DFT results

[r²SCAN+rVV10] Fm-3m Pt(110) on Cmcm Y3Ge4(001): W_sep = 4.75 J m⁻², d_min (film–substrate) = 2.40 Å, contact potential difference Φ(film) − Φ(substrate) = 2.46 eV